With HSE06 hybrid DFT, we obtain for BaTaNbS6 (P3) a theoretical least direct gap of 2.01 eV, a theoretical band gap with spin-orbit coupling of 1.73 eV and a theoretical least direct gap with spin-orbit coupling of 1.94 eV.

Calculations on C12H8Br2N2O2 (P21/c) with r2SCAN+rVV10 yield a field gradient Vzz (O) of 24.1 ×10²¹ V/m², a field gradient's asymmetry (O) of 0.55, a quadrupole coupling size (O) of 14.9 MHz, a highest NQR line (O) of 4.25 MHz, a field gradient Vzz (N) of -6.13 ×10²¹ V/m² and a field gradient's asymmetry (N) of 0.71.

Calculations on the (102) surface of KPdPS4 (P42/mnm) (ending in half a plane of P over S, from the bulk band edges) with HSE06 hybrid DFT yield a surface electron affinity of 3.5 eV.

Calculations on tetragonal HgCdTe2(001) [zincblende (100)] covered by γ-AgI(100) with r2SCAN+rVV10 yield a work of separation of 0.99 J/m², a shortest distance across of 2.72 Å and an interface dipole of 0.30 eV.

With GGA-PBEsol, we obtain for GaB4P4Sb (I-4) a mean electronic relative permittivity of 11.16 and a long-wavelength refractive index (mean over directions) of 3.341.

Calculations on MgBeS2 (Cm) with r2SCAN meta-GGA yield a mean phonon frequency (Mg) of 274 cm-1, a mean phonon frequency (Be) of 452 cm-1 and a mean phonon frequency (S) of 263 cm-1.

With GGA-PBEsol, we obtain for BaS2 (Immm) (+2.4% equibiaxial strain in (010)) a lowest optical phonon at the zone centre (negative if imaginary) of 96.97 cm⁻¹.

With r2SCAN+rVV10, we obtain for a neutral S vacancy in Ba3BPS7 (Pnma) (site 4c at 0.47 0.25 0.92, S-rich) a formation energy of 1.5 eV.

With PET-OMat-S (machine-learned potential), we obtain for Ga substituting for Pt in HfIrPtNi (Pmmm) (substitution level 1/8) a substitution energy of 0.5 eV.

Calculations on SrMnCr2O8 (P-3m1) with r2SCAN+U yield a mean field temperature of 22 K and a Curie Weiss temperature of 22 K.

Calculations on the Ti self-interstitial in PbTi3O7 (P21/m) (under the most favorable growth conditions for the defect) with r2SCAN with HSE06 band edges (remark: further charges may be stable) yield a formation energy with Fermi level at valence band top (charge +4) of -6.90 eV and a formation energy with Fermi level at valence band top (charge +3) of -4.05 eV.

Calculations on perovskite RbUO3 with r2SCAN+U yield a net magnetic moment of 0.0 μB per atom.

With r2SCAN meta-GGA, we obtain for the Sn–H complex (Sn_Ge–H_i) in zinc-blende Si0.5Ge0.5 (ordered alloy phase) (remark: Sn_Ge(0) can rearrange into a lower defect) a binding energy (positive if they attract) (Sn_Ge(0) + H_i(-1) → Sn_Ge–H_i(-1)) of 0.10 eV.

Calculations on InGaO3 (R32) with r2SCAN meta-GGA yield a formation energy of -1.9 eV per atom.

Calculations on Lu2CBr2 (R-3m) with r2SCAN+rVV10 yield a formation energy of -1.6 eV per atom.

With r2SCAN+rVV10, we obtain for CaBi2O4 (C2/m) (at 300 K) a frequency below which heat is carried (50%) of 50 cm-1 and a frequency below which heat is carried (90%) of 228 cm-1.